Computed values

- Au11Bi3 (Immm): r2SCAN CIELAB lightness L* 86, CIELAB a* -1, b* value 5, chroma (C*ab) 5